{"formula": "TiCu₃LiS₄", "sg": "P4̄3m, no. 215", "xc": "PBE+D3", "unit cell volume (9 atoms) [Å³]": 158.0, "volume per atom [Å³]": 17.55}
{"formula": "N₄I", "sg": "Pna2₁, no. 33", "xc": "r2SCAN+rVV10", "unit cell volume (20 atoms) [Å³]": 524.0, "volume per atom [Å³]": 26.20}
{"formula": "MoO₃H", "sg": "Ama2, no. 40", "xc": "r2SCAN+rVV10", "unit cell volume (20 atoms) [Å³]": 217.8, "volume per atom [Å³]": 10.89}
{"formula": "NiCs₂O₃", "sg": "Cmcm, no. 63", "xc": "r2SCAN+rVV10", "unit cell volume [Å³]": 440.4, "number of atoms in the cell": 24}
{"formula": "Na₃SiTe₃", "sg": "P2₁/c, no. 14", "xc": "DFT (r2SCAN)", "unit cell volume (Z = 4) [Å³]": 873.3}
{"formula": "Mn2IrO4(O2)", "sg": "Pm", "xc": "r2SCAN+U", "unit cell volume [Å³]": 119.7, "number of atoms in the cell": 9, "volume per atom [Å³]": 13.30}
{"formula": "vanadium ditelluride (VTe₂)", "sg": "R3̄m, no. 166", "xc": "r2SCAN+rVV10", "unit cell volume (hexagonal axes) [Å³]": 939.2, "number of formula units Z": 12}
{"formula": "Nb₃B₄", "sg": "Immm, no. 71", "xc": "DFT (r2SCAN)", "unit cell volume [Å³]": 146.4, "number of formula units Z": 2}
{"formula": "AlMnIr₂", "sg": "I4/mmm, no. 139", "xc": "DFT (r2SCAN)", "unit cell volume (16 atoms) [Å³]": 218.2}
{"formula": "MoB2", "sg": "R-3m", "xc": "DFT (PBEsol)", "unit cell volume (hexagonal axes, Z = 9) [Å³]": 240.0}
{"formula": "LaIn3", "sg": "Pm-3m", "xc": "rev-vdW-DF2", "unit cell volume [Å³]": 107.6, "number of atoms in the cell": 4}
{"formula": "Al₃GaBAs₅", "sg": "R3m, no. 160", "xc": "GFN1-xTB (tight binding)", "unit cell volume (hexagonal axes, Z = 3) [Å³]": 612.1}
{"formula": "Zr5Si4", "sg": "R-3m", "xc": "DFT (PBEsol)", "unit cell volume (hexagonal axes) [Å³]": 530.0, "number of formula units Z": 3}
{"formula": "HgMgTeSe", "sg": "Cm, no. 8", "xc": "DFT (r2SCAN)", "unit cell volume [Å³]": 495.1, "number of formula units Z": 4}
{"formula": "NaCl-type calcium telluride", "xc": "DFT (PBEsol)", "unit cell volume [Å³]": 250.0, "number of atoms in the cell": 8}
{"formula": "Co₂Y₂Te", "sg": "P6₃/mmc, no. 194", "xc": "DFT (r2SCAN)", "unit cell volume (Z = 2) [Å³]": 223.5}
{"formula": "Pt₃Rh₂La", "sg": "Cmmm, no. 65", "xc": "MACE-MPA-0 (machine-learned potential)", "unit cell volume (12 atoms) [Å³]": 224.0}
{"formula": "Li3PuO4", "sg": "I4/mmm", "xc": "r2SCAN+U", "unit cell volume (Z = 2) [Å³]": 165.0}
{"formula": "Nb10MnRe", "sg": "I4/mmm", "xc": "DFT (PBEsol)", "unit cell volume [Å³]": 399.4, "number of atoms in the cell": 24}
{"formula": "Cd₂CaSb₂", "sg": "P3̄m1, no. 164", "xc": "r2SCAN+rVV10", "unit cell volume (Z = 1) [Å³]": 142.1}
{"formula": "ordered In₀.₇₅Ga₀.₂₅Sb", "sg": "Amm2, no. 38", "xc": "DFT (r2SCAN)", "unit cell volume [Å³]": 568.7, "number of atoms in the cell": 16}
{"formula": "InPdSr", "sg": "P6̄2m, no. 189", "xc": "DFT (PBEsol)", "unit cell volume [Å³]": 216.2, "number of atoms in the cell": 9}
{"formula": "half-Heusler SnPtHf", "xc": "DFT (PBE)", "unit cell volume (Z = 4) [Å³]": 260.0}
{"formula": "VTiZrO₆", "sg": "Pmn2₁, no. 31", "xc": "r2SCAN+U", "unit cell volume [Å³]": 376.6, "number of atoms in the cell": 36, "volume per atom [Å³]": 10.46}
{"formula": "Cu₃Ca₂As₄", "sg": "Ibam, no. 72", "xc": "DFT (r2SCAN)", "unit cell volume [Å³]": 675.7, "number of atoms in the cell": 36}
{"formula": "InWHf₂", "sg": "P4/mmm, no. 123", "xc": "SCAN+rVV10", "unit cell volume [Å³]": 77.65, "number of formula units Z": 1}
{"formula": "O3-NaScO2", "sg": "R-3m", "xc": "PW91", "unit cell volume (hexagonal axes) [Å³]": 143.0, "number of formula units Z": 3, "volume per atom [Å³]": 11.92}
{"formula": "AlTi₂N", "sg": "R3m, no. 160", "xc": "r2SCAN+D3(BJ)", "unit cell volume (hexagonal axes, Z = 3) [Å³]": 154.4, "volume per atom [Å³]": 12.87}
{"formula": "CaO2", "sg": "C2/c", "xc": "DFT (PBEsol)", "unit cell volume [Å³]": 146.0, "number of formula units Z": 4}
{"formula": "MgTe", "sg": "P3m1", "xc": "DFT (PBEsol)", "unit cell volume [Å³]": 667.4, "number of atoms in the cell": 20}
{"formula": "In₃P₂As", "sg": "P3m1, no. 156", "xc": "DFT (PBE)", "unit cell volume [Å³]": 165.0, "number of formula units Z": 1, "volume per atom [Å³]": 27.50}
{"formula": "Nb₅Cu", "sg": "Cmmm, no. 65", "xc": "DFT (r2SCAN)", "unit cell volume [Å³]": 206.0, "number of formula units Z": 2}